{"formula": "BiBa2SbO2Te3", "sg": "Cm", "xc": "DFT (LDA)", "mean electron effective mass [electron masses]": 0.24}
{"formula": "cobalt gallium rhodium oxide CoGaRhO4", "sg": "P4122", "xc": "r2SCAN+U", "mean electron effective mass [electron masses]": 1.30}
{"formula": "C15H11NO4S", "sg": "P-1", "xc": "r2SCAN+rVV10", "mean electron effective mass [electron masses]": 5.20}
{"formula": "lithium indium chloride LiInCl2", "sg": "Ima2", "xc": "r2SCAN+rVV10", "mean electron effective mass [electron masses]": 1.10}